DFT results

Crystal & Symmetry & System & Theory & Remark & Result \\
\hline
LaMg4Pd & Pmma & (101) surface, ending in Mg over La & r2SCAN & - & work function Φ 3.17 eV \\
FeAsTe & P21/c & - & N12 & - & maximum zone-centre vibrational frequency of the computational cell 345.3 cm⁻¹ \\
tetragonal La$_2$Rh$_4$CuSb$_3$ & P-4m2 & - & r2SCAN & - & real relative permittivity (n² − k²) at 633 nm 1.4; Im(ε) at 633 nm 16 \\
hexagonal BaYZn$_3$GaO$_7$ & P6$_3$mc & neutral barium-site vacancy, barium-rich environment & r2SCAN & Another defect let the crystal relax to a form that is 5 meV per atom lower, so the crystal is unstable at 0 K, and these numbers are for the undistorted form & energy of formation with atoms fixed at their unrelaxed positions 9.79 eV; change in net magnetisation 0.0 μ_B \\
monoclinic Y$_3$Zn$_4$In$_2$ & C2/m & - & r2SCAN & - & magnetic moment 0.06 Bohr magnetons per atom \\
tetragonal BaMnBr$_4$ & I4$_1$/amd & - & r²SCAN+SOC & - & magnetocrystalline anisotropy coefficient -0.091 MJ/m³; magnetocrystalline anisotropy energy -0.13 meV per magnetic atom \\
rhombohedral ordered BaZr$_{0.25}$Ti$_{0.75}$O$_3$ & R-3m & - & r2SCAN & - & principal EFG component V$_{zz}$ at the Zr site 0.76 ×10²¹ V/m²; asymmetry parameter η of the Zr EFG tensor 0.00; absolute value of eQV_zz/h at the zirconium nucleus 3.23 MHz; highest NQR transition frequency for Zr 0.970 MHz \\
monoclinic CsKAuF$_6$ & Cm & - & r2SCAN & - & magnitude of the spin contribution to the gold magnetic moment in the presence of SOC 0.38 μ_B \\
trigonal Ba$_2$Sr & P-3m1 & - & r2SCAN & - & bulk modulus B$_0$ 9 GPa \\
wurtzite-derived cadmium germanium nitride & - & - & r2SCAN & - & density 6.74 g cm⁻³; energy relative to competing phases -7 meV per atom; cohesive energy 3.74 eV per atom \\
monoclinic MgPSe$_2$S & C2/m & - & r²SCAN+rVV10 & - & m$_h$* (∥ b) 0.63 m₀; valence-band hole effective mass at an angle of 4° to the reciprocal axis a* 0.83 m₀; m$_h$* (4° from c) 3.4 m₀ \\
K3VO4 & I-42m & - & r2SCAN & - & position of the strongest infrared absorption band 784 cm⁻¹; band strength A of the most intense IR absorption 1924 km/mol; summed IR intensity ΣI_IR 3558 km/mol; highest polar LO phonon frequency 861 cm⁻¹ \\
kesterite CZTSe & - & chlorine substituting for selenium, 1 in every 20 substituted & r²SCAN+D3(BJ) & doubtful & substitution energy E$_{sub}$ 0.09 eV \\
tetragonal Zr$_4$CoPt & P4/mcc & - & r2SCAN & - & inverse volume compressibility 116 GPa \\
In3GaSe4 & Cm & - & r²SCAN+rVV10 & doubtful: it includes the strain energy of another functional's geometry & E$_f$ -0.64 eV per atom \\
In3GaTe2SeS & Cm & +6.75% shear strain between [001] and [010] & rVV10 & - & lowest zone-center optical phonon frequency (negative if imaginary) 35.63 cm⁻¹ \\
wurtzite ZnO & P63mc & Ga on Zn's site next to Sn on Zn's site & HSE06 & - & total magnetization for charge state q = +3 0 μ_B; total magnetization for charge state q = +1 0 μ_B \\
trigonal Ti$_3$ZnCN & P-3m1 & - & r2SCAN & metallic, and in good metals electrons carry most of the heat & K/μ 1.43; longitudinal wave speed c$_L$ 7.72 km s⁻¹; transverse speed of sound 4.64 km s⁻¹; average sound speed v$_{avg}$ 5.13 km s⁻¹; T$_D$ 663 K; theoretical minimum κ$_L$ 1.8 W/mK \\
orthorhombic indium tantalate (InTaO$_4$) & Pnc2 & - & r2SCAN & - & powder SHG coefficient 2.20 pm/V; largest nonlinear optical coefficient d with fundamental and second harmonic polarised in the same direction 2.80 pm/V; Miller coefficient 0.049 pm/V \\
Ag8SeS2 & C2/m & - & r2SCAN & - & ħω_p (intraband, unscreened) 2.42 eV; unscreened plasma energy (minimum over polarisation directions) 1.53 eV; solar energy absorption of an opaque layer 60 %; daylight transmittance of a 10 nm film 40 %; bandwidth of hyperbolic dispersion 0.10 eV; average imaginary part of the interband relative permittivity (800–2500 nm) 12 \\
rhombohedral CoSi(BO$_3$)$_2$ & R-3 & - & r²SCAN+U & - & root-mean-square displacement of Co along one axis at 298 K 0.064 Å; root-mean-square displacement of Si along one axis at 298 K 0.053 Å; root-mean-square displacement of B along one axis at 298 K 0.060 Å; root-mean-square displacement of O along one axis at 298 K 0.062 Å \\
tetragonal ZrCuGaGe & P4/nmm & - & r2SCAN & - & bulk modulus B$_0$ 118 GPa \\
trigonal ordered Cd$_{0.125}$Zn$_{0.875}$O & P3m1 & neutral oxygen-site vacancy (site 5 of 8), 64-atom supercell, referenced to the pure elements & r2SCAN & - & ΔE$_f$ 4.21 eV \\
MgHgSi2P4 & I-4 & - & HSE06 & - & computed direct band gap 2.21 eV; computed E$_g$ (with SOC) 2.19 eV; computed min. direct gap (incl. SOC) 2.20 eV \\
tetragonal ordered Hg$_{0.5}$Zn$_{0.5}$Se & I-42d & - & r²SCAN+rVV10 shifted to the HSE06 gap & - & computed absorption onset relative to the band gap 0.06 eV; lowest photon energy with direct absorption coefficient α$_{dir}$ ≥ 10 μm⁻¹ 2.43 eV; direct-transition absorption coefficient α(589 nm) 7.8 per μm; ideal solar cell efficiency for a 0.5 μm thick absorber with direct absorption only 29.7 % \\
tetragonal Mn$_3$Rh$_4$Sb & I4/mmm & Sb-121 Mossbauer data & r2SCAN & - & Sb Mössbauer isomer shift with respect to InSb 3.30 mm/s; Sb quadrupole coupling constant -0.78 mm/s; principal EFG component V$_{zz}$ at the Sb site 1.78 ×10²¹ V/m²; asymmetry parameter η of the Sb EFG tensor 0.00 \\
rhombohedral Y$_2$Rh$_3$Ga & R-3m & - & r2SCAN & - & intensity reflection coefficient at 450 nm 61 %; intensity reflection coefficient at 550 nm 58 %; intensity reflection coefficient at 633 nm 58 %; intensity reflection coefficient at 650 nm 59 % \\
Cs4LiSn8TeI2Cl17 & P1 & - & HSEsol & - & computed E$_g$ (with SOC) 2.67 eV; density 3.72 g cm⁻³; energy relative to competing phases 41 meV per atom \\
monoclinic nickel tungstate (NiWO$_4$) & P2$_1$/c & - & r²SCAN+U & - & electron band mass 0.64 m₀ \\
Zr4CoN2 & Cmcm & - & r2SCAN & - & bulk modulus B$_0$ 178 GPa \\
TaNi$_3$/InGaP$_2$(110) Schottky contact & - & - & r2SCAN & - & interface energy E$_{int}$ 0.75 J/m^2 \\
cubic rubidium (Rb) & Im-3m & - & r2SCAN & - & energy below which phonons contribute half of the electrical resistivity at 77 K 4.4 meV \\